Crystal & Space group & Functional & E$_{ZP}$ (ML potential) [meV atom⁻¹] & Harmonic lattice entropy at 298 K from ML force field phonons [J/(mol K)] \\
\hline
Al$_2$MoSe$_4$ & #148 & PET-MAD, harmonic, on a structure that the potential relaxed and DFT didn't & 36.0 & 234.5 \\